First-principles data

## RbAgS (P4/nmm)
DFT-PBEsol results
unit cell volume: 146.7 Å³
number of formula units Z: 2

## Ti8CuAgZn2 (I4/mmm, No. 139)
DFT-HSE06 results
unit cell volume: 388.9 Å³
number of atoms in the cell: 24

## CoRhFeGa (Pmmm, No. 47)
TM results
unit cell volume (Z = 1): 49.78 Å³
volume per atom: 12.45 Å³

## Zr4GeC2P (P-6m2)
DFT-r2SCAN results
unit cell volume (8 atoms): 129.7 Å³

## V5Cr (P4/mmm, No. 123)
r2SCAN+rVV10 results
conventional cell volume: 76.76 Å³
number of atoms in the cell: 6

## LaZnAs2 (P4/nmm, No. 129)
DFT-r2SCAN results
unit cell volume (Z = 2): 178.4 Å³

## Rb2BaThSe4 (P2/m, No. 10)
DFT-PBEsol results
cell volume: 276.4 Å³
number of formula units Z: 1

## LiFe3AlSi3N8 (P-4, No. 81)
DFT-r2SCAN results
volume of the unit cell (Z = 1): 163.0 Å³